We ran r2SCAN on Sc3GaO4 (P21/c) and found that its volume of the unit cell is 1043 Å³ and its number of formula units Z is 10.
When CaRuSn (P4/nmm) is calculated with PET-OMat-S (machine-learned potential), the volume of the unit cell (Z = 2) is 145.5 Å³.